r2SCAN with HSE06 band edges predicts that Bi on Ba's site in Ba2BiTaO6 [C2/m] (in the growth that favours it most) (remark: further charges may be stable; The perfect crystal gains by a distortion that a defect or a carrier set off in another calculation, so it is probably unstable at 0 K, and these numbers are for the undistorted form) has a formation energy for E_F in the middle of the band gap of 1.48 eV.
r2SCAN+rVV10 predicts that B1 LiF(100) on a hexagonal MoSe2(0001) substrate, lattice match 2 has a work of separation of 0.293 J m-2, a shortest film–substrate distance of 3.05 Å and an interface dipole of -0.299 eV.
r2SCAN with HSE06's shift gives amorphous 59.5SnO2·10.7In2O3·21.4SiO2·8.3Ga2O3 (remark: a learned potential made the glass) a calculated Tauc band gap of 2.765 eV and a real part of the refractive index at 633 nm of 1.950.
r2SCAN+U+rVV10 predicts that Cs2CuMnBr6 [P4/nmm] has an opposite-spin valence band edge below the VBM of 0.47 eV and a spin splitting between the conduction band edges of 2.58 eV.
DFT-r2SCAN predicts that Hf2ON2 [P1] has an elastic stiffness constant C44 of 111 GPa, an elastic stiffness constant C55 of 107 GPa, an elastic stiffness constant C66 of 106 GPa, an elastic stiffness constant C14 of 0.2 GPa, an elastic stiffness constant C15 of -0.1 GPa and an elastic stiffness constant C16 of 0.2 GPa.
r2SCAN with spin–orbit coupling predicts that electrons in NaCdVO4 [Cmcm] has a S at carrier concentration 1e+18 cm⁻³ and T = 300 K of -688 μV/K, a S at carrier concentration 1e+19 cm⁻³ and T = 300 K of -490 μV/K, a S at carrier concentration 1e+20 cm⁻³ and T = 300 K of -300 μV/K and a S at carrier concentration 1e+21 cm⁻³ and T = 300 K of -157 μV/K.
DFT-r2SCAN gives Cu2Ga2TeS3 [C2] (at 600 K) a lattice thermal conductivity along the a axis within a single 100 nm grain of 2.1 W/m-K, a lattice thermal conductivity κ_L of an individual 100 nm crystallite along the b axis of 1.8 W/m-K and a κ_L along c in a single 100 nm grain of 2.0 W/m-K.
DFT-r2SCAN predicts that RhPd2Pt6 [C2/m] has an average Bader volume of Rh of 13.6 Å^3, an average Bader volume of Pd of 14.1 Å^3 and an average Bader volume of Pt of 15.9 Å^3.